| crystal | symmetry | theory | enthalpy of mixing ΔH_mix from the Pm3̄m end members VIr₃ and MoIr₃ [meV/atom] |
|---|---|---|---|
| VMoIr6 | Fm-3m | RPA@r²SCAN | -16.05 |